Simulation summary

Task: estimate the r2SCAN + SOC result for GeInSe in R-3m, rhombohedral (remark: The undoped crystal's own electrons and holes change the coefficient by 10 μV/K or more up to 10¹⁸ per cm³ at 600 K and up to 10¹⁹ at 900 K, and the second set's often at heavier doping and lower temperature too. Those values hang on the gap, and on giving electrons and holes the same relaxation time. r2SCAN usually makes a gap too narrow. HSE06 gives these bands a gap of 0.71 eV).
Answer: conductivity-to-relaxation-time ratio (undoped, a direction, 300 K) 0.00024 ×10¹⁸ per Ω m s, conductivity-to-relaxation-time ratio (undoped, a direction, 600 K) 0.037 ×10¹⁸ per Ω m s, conductivity-to-relaxation-time ratio (undoped, a direction, 900 K) 0.24 ×10¹⁸ per Ω m s, c-axis electrical conductivity per relaxation time σ/τ of the undoped material at 300 K 0.00050 ×10¹⁸ per Ω m s, c-axis electrical conductivity per relaxation time σ/τ of the undoped material at 600 K 0.066 ×10¹⁸ per Ω m s and c-axis electrical conductivity per relaxation time σ/τ of the undoped material at 900 K 0.41 ×10¹⁸ per Ω m s